First-principles data

According to r²SCAN, the (001) face of Sr₂Ga₂S₅ in Pbca (half a layer of Sr termination above half a layer of Sr and S) has an outer atoms move out from slab middle (Sr) of -0.43 Å.
At the r²SCAN level, the Mössbauer hyperfine parameters of 99Ru in AgRu(PO₄)₂ in C2/m shows an isomer shift against Ru metal (Ru) of -0.16 mm/s, a quadrupole coupling (Ru) of -0.57 mm/s, a field gradient Vzz (Ru) of -7.30 ×10²¹ V/m² and a field gradient's asymmetry (Ru) of 0.84.
According to r2SCAN with HSE06 band edges, Ta vacancy in Bi4Ta2O11 in P-1 (site 2i at 0.41 0.2 0.69, in the growth that favours it most) has a formation energy with Fermi level at valence band top (charge -4) of 11.42 eV and a formation energy with Fermi level at valence band top (charge -5) of 12.36 eV.
According to r²SCAN, Rh₃Ir₂Pt in P4/mmm has a states at the Fermi level of 1.12 per eV per atom.
At the CHGNet 0.3.0 (machine-learned potential) level, B20 MnGe (at 15 GPa) shows a lowest optical phonon at the zone centre (negative if imaginary) of 101.0 cm⁻¹.
At the r2SCAN with HSE06 band edges level, a nitrogen-on-oxygen substitution (N_O) in brannerite-type CdV₂O₆ in C2/m (4i site at (0.33, 0, 0.87), under the growth conditions most favorable for the defect) shows a formation energy with Fermi level at valence band top (charge 0) of 3.97 eV and a formation energy with Fermi level at valence band top (charge -1) of 5.62 eV.
According to r²SCAN, Ba₄PdSn in C2/c has a net magnetic moment of 0.08 μB/atom.
According to HSE06, tetragonal MoGe₂ (uniaxial strain ∥ [001]: +1.6%, transverse dimensions constant) has a lowest optical phonon at the zone centre (negative if imaginary) of 187.8 cm⁻¹.
At the HSE06 level, ScAgSe₂ in C2/m (cell parameters taken from ScAgS₂) shows a theoretical band gap of 0.72 eV.
According to r2SCAN+U, MgFeP4O12 in C2/c has a rms displacement at 298 K (P, a) of 0.075 Å, a rms displacement at 298 K (P, b) of 0.071 Å, a rms displacement at 298 K (P, c) of 0.078 Å, a rms displacement at 298 K (O, a) of 0.100 Å, a rms displacement at 298 K (O, b) of 0.104 Å and a rms displacement at 298 K (O, c) of 0.101 Å.
According to r²SCAN, Hf₃Co₂NiGa₃ in P6̄2m has a plasma frequency of 2.75 eV, a rms Fermi velocity of 2.90 ×10⁵ m/s, a resistivity times mean free path of 21.7 ×10⁻¹⁶ Ω m², a lowest plasma frequency of 1.81 eV, a highest plasma frequency of 4.02 eV and a resistivity times mean free path along best axis of 11.9 ×10⁻¹⁶ Ω m².
At the r2SCAN + SOC level, holes in BaInGeF in P4/nmm (remark: The undoped crystal's own electrons and holes change the coefficient by 10 μV/K or more up to 10²⁰ per cm³ at 300 K, up to 10²¹ at 600 K and up to 10²¹ at 900 K, and the second set's often at heavier doping and lower temperature too. Those values, of which some even have their sign reversed, hang on the overlap, and on giving electrons and holes the same relaxation time. r2SCAN can close a real gap. HSE06 gives these bands no gap) shows a Seebeck coefficient at 600 K (doping 1e+18 per cm³) of 7 μV/K, a Seebeck coefficient at 600 K (doping 1e+19 per cm³) of 8 μV/K, a Seebeck coefficient at 600 K (doping 1e+20 per cm³) of 11 μV/K and a Seebeck coefficient at 600 K (doping 1e+21 per cm³) of 23 μV/K.
At the r2SCAN+rVV10 level, 3R-Ta2CS2 in R-3m shows a states at the Fermi level of 0.27 per eV per atom.
According to r²SCAN, CuCoPtS₄ in Imma has an elastic constant (C44) of 64.1 GPa, an elastic constant (C55) of 62.3 GPa and an elastic constant (C66) of 52.0 GPa.
According to r²SCAN, Sc₃HfCu₂ in P4mm has a field gradient Vzz (Hf) of 5.09 ×10²¹ V/m², a field gradient's asymmetry (Hf) of 0.00, a quadrupole coupling size (Hf) of 415 MHz and a highest NQR line (Hf) of 88.9 MHz.
At the r²SCAN level, SrPdCu in Imma shows a resistivity times mean free path along worst axis of 25.3 ×10⁻¹⁶ Ω m².
According to r²SCAN, SrPd₄In₈ in I4/mmm has a states at the Fermi level per eV per atom of its element (Sr 4d) of 0.55, a states at the Fermi level per eV per atom of its element (Pd 4d) of 0.25, a states at the Fermi level per eV per atom of its element (In 5s) of 0.074 and a states at the Fermi level per eV per atom of its element (In 5p) of 0.27.
According to r²SCAN, the (150) surface of LaMnSi2 in Cmcm (ending in Mn over Si) has an outer atoms move out from slab middle (Mn) of -0.23 Å.
At the r2SCAN shifted to the HSE06 gap level, Cs₂ZrGe₃O₉ in P6₃/m shows a refractive index at long wavelengths of 1.73, an electronic permittivity of 2.99, a refractive index at 589 nm of 1.75, a birefringence at long wavelengths of 0.045, a birefringence at 589 nm of 0.048 and a Abbe number of 49.
According to r²SCAN, Mg₆SnO₈ in Fm3̄m has a bulk over shear modulus of 1.38, a longitudinal sound speed of 8.08 km/s, a transverse sound speed of 4.91 km/s, a mean sound speed of 5.42 km/s, a Debye temperature of 740 K and a minimum lattice thermal conductivity of 2.1 W/(m K).
At the r2SCANh level, monoclinic ZrO₂ shows an elastic constant C33 of 256 GPa, an elastic constant C44 of 90.1 GPa and an elastic constant C66 of 133 GPa.
According to PBEsol, NiSi₂ in Fm3̄m (+2.4% (111) biaxial strain) has a theoretical band gap of 0.00 eV.
According to r²SCAN, quartz-type GaAsO₄ (300 K) has a cubic forces at classical thermal displacements percent of harmonic of 16, a four phonon percent of heat carrying phonons scattering of 30 and a tunnelling percent of conductivity of 8.
According to r2SCAN+rVV10 shifted to the HSE06 gap, MgH₄S₂I₂ in Cmm2 has an onset of direct absorption at 1 per μm of 4.91 eV, a theoretical onset above band gap of 0.16 eV, an onset of direct absorption at 10 per μm of 5.26 eV, a direct absorption at 589 nm of 0.00 per μm and an efficiency of an ideal solar cell 0.5 μm thick by direct absorption of 0.0 %.
According to r²SCAN, Ti(PO₄)F in C2/c has an elastic constant (C11) of 283 GPa, an elastic constant (C12) of 55.5 GPa, an elastic constant (C13) of 91.0 GPa, an elastic constant (C22) of 66.8 GPa, an elastic constant (C23) of 12.0 GPa and an elastic constant (C33) of 179 GPa.
At the r2SCAN + SOC level, conduction electrons in La₂N₂S in C2/c (remark: The undoped crystal's own electrons and holes change the coefficient by 10 μV/K or more up to 10¹⁹ per cm³ at 900 K, and the second set's often at heavier doping and lower temperature too. Those values hang on the gap, and on giving electrons and holes the same relaxation time. r2SCAN usually makes a gap too narrow. HSE06 gives these bands a gap of 1.26 eV) shows a Seebeck coefficient at 900 K (doping 1e+18 per cm³) of -105 μV/K, a Seebeck coefficient at 900 K (doping 1e+19 per cm³) of -487 μV/K, a Seebeck coefficient at 900 K (doping 1e+20 per cm³) of -356 μV/K and a Seebeck coefficient at 900 K (doping 1e+21 per cm³) of -171 μV/K.
At the r²SCAN level, Sc₆As₃TeS₂ in C2/m shows a reflectance (450 nm) of 33 %, a reflectance (550 nm) of 29 %, a reflectance (633 nm) of 27 % and a reflectance (650 nm) of 27 %.
At the MS1 level, TiVIr₆ in P6̄m2 (at 20 GPa) shows a density of states within about 0.2 eV of the Fermi level of 0.542 states/eV per atom.
According to HSE06, InSnSb in P3m1 (+0.75% uniaxial strain along [0001]) has a lowest optical phonon at the zone centre (negative if imaginary) of 71.41 cm⁻¹.
At the r2SCAN+rVV10 level, Ba3ErSb3 in C2/c shows a hole mass (at 10° from a) of 0.12 m_e, a hole mass (at 10° from the normal to the ab plane) of 0.35 m_e and a hole mass (along b) of 0.39 m_e.
At the r2SCAN with HSE06's shift level, amorphous Si14Ge5Se81 (remark: a learned potential made the glass) shows a refractive index at 1550 nm of 2.350.
At the r²SCAN level, Ca3Tl5 in Cmcm shows a reflectance (450 nm) of 67 %, a reflectance (550 nm) of 73 %, a reflectance (633 nm) of 74 % and a reflectance (650 nm) of 75 %.